{"compound": "antifluorite Li2S", "space_group": "Fm-3m, no. 225", "method": "MS2", "volume of the unit cell (12 atoms) [Å³]": 182.3, "volume per atom [Å³]": 15.19}
{"compound": "Li2PbSnTe3", "space_group": "R-3m, no. 166", "method": "r2SCAN+rVV10", "conventional cell volume (hexagonal axes, 42 atoms) [Å³]": 1205}